Compound  Symmetry  System  Theory  Result
Mo5Ge3  I4/mcm, tetragonal  +0.75% strain applied along the [001] axis  PET-OMAD-S (machine-learned potential)  ΔE vs. the undeformed cell 0.769 meV per atom; applied uniaxial stress (σ > 0 for tension) 2.215 GPa
SrP5  P21, monoclinic  -  HSE06  calculated E_g 1.1 eV